First-principles data

According to DFT (r2SCAN), Na14Ba14CaN6 (Fm-3m) has a field gradient Vzz (Ca) of 0.00 ×10²¹ V/m², a field gradient Vzz (N) of -1.93 ×10²¹ V/m², a field gradient's asymmetry (N) of 0.00, a quadrupole coupling size (N) of 0.953 MHz and a highest NQR line (N) of 0.715 MHz. According to r2SCAN+rVV10, Tl2CaUSe4 (P2/m) has a field gradient Vzz (Ca) of 0.72 ×10²¹ V/m², a field gradient's asymmetry (Ca) of 0.39, a quadrupole coupling size (Ca) of 0.714 MHz and a highest NQR line (Ca) of 0.151 MHz. At the r2SCAN+U+rVV10 level, BeInVF6 (P1) shows a field gradient Vzz (Be) of 0.149 ×10²¹ V/m², a field gradient's asymmetry (Be) of 0.96, a quadrupole coupling size (Be) of 0.191 MHz, a highest NQR line (Be) of 0.109 MHz, a field gradient Vzz (In) of -8.53 ×10²¹ V/m² and a field gradient's asymmetry (In) of 0.38. According to r2SCAN+rVV10, SrCaSb4 (Pm) has a field gradient Vzz (Sr) of 2.13 ×10²¹ V/m², a field gradient's asymmetry (Sr) of 0.10, a quadrupole coupling size (Sr) of 15.7 MHz, a highest NQR line (Sr) of 2.62 MHz, a field gradient Vzz (Ca) of 0.97 ×10²¹ V/m² and a field gradient's asymmetry (Ca) of 0.23. At the DFT (r2SCAN) level, SrMgAu2In (I-4m2) shows a field gradient Vzz (Sr) of 4.45 ×10²¹ V/m², a field gradient's asymmetry (Sr) of 0.00, a quadrupole coupling size (Sr) of 32.8 MHz, a highest NQR line (Sr) of 5.47 MHz, a field gradient Vzz (Mg) of 0.05 ×10²¹ V/m² and a field gradient's asymmetry (Mg) of 0.00. According to DFT (r2SCAN), AlHf3N2 (P6_3/mmc) has a field gradient Vzz (Al) of -4.34 ×10²¹ V/m², a field gradient's asymmetry (Al) of 0.00, a quadrupole coupling size (Al) of 15.4 MHz, a highest NQR line (Al) of 4.62 MHz, a field gradient Vzz (N) of -0.29 ×10²¹ V/m² and a field gradient's asymmetry (N) of 0.00. At the DFT (r2SCAN) level, LaRhPtSb2 (P4/nmm) shows a field gradient Vzz (La) of 2.87 ×10²¹ V/m², a field gradient's asymmetry (La) of 0.00, a quadrupole coupling size (La) of 14.3 MHz, a highest NQR line (La) of 3.07 MHz, a field gradient Vzz (Rh) of -7.61 ×10²¹ V/m² and a field gradient's asymmetry (Rh) of 0.00. According to DFT (r2SCAN), Y3GaC3 (Pmma) has a field gradient Vzz (Ga) of -10.5 ×10²¹ V/m², a field gradient's asymmetry (Ga) of 0.07, a quadrupole coupling size (Ga) of 43.6 MHz and a highest NQR line (Ga) of 21.8 MHz. At the DFT (r2SCAN) level, LiNd4Ge4 (Pnma) shows a field gradient Vzz (Li) of -0.06 ×10²¹ V/m², a field gradient's asymmetry (Li) of 0.83, a quadrupole coupling size (Li) of 0.062 MHz and a highest NQR line (Li) of 0.035 MHz. According to r2SCAN+U+rVV10, KCrSn2Br8 (P-1) has a field gradient Vzz (K) of -1.75 ×10²¹ V/m², a field gradient's asymmetry (K) of 0.45, a quadrupole coupling size (K) of 2.55 MHz, a highest NQR line (K) of 1.32 MHz, a field gradient Vzz (Cr) of 2.51 ×10²¹ V/m² and a field gradient's asymmetry (Cr) of 0.11. At the r2SCAN+U+rVV10 level, C8H18N2O12Se2V2 (P-1) shows a field gradient Vzz (N) of -3.31 ×10²¹ V/m², a field gradient's asymmetry (N) of 0.17, a quadrupole coupling size (N) of 1.63 MHz, a highest NQR line (N) of 1.29 MHz, a field gradient Vzz (V) of 3.38 ×10²¹ V/m² and a field gradient's asymmetry (V) of 0.24. According to DFT (r2SCAN), InNb6Te8 (P-6) has a field gradient Vzz (In) of -6.05 ×10²¹ V/m², a field gradient's asymmetry (In) of 0.00, a quadrupole coupling size (In) of 113 MHz and a highest NQR line (In) of 18.8 MHz.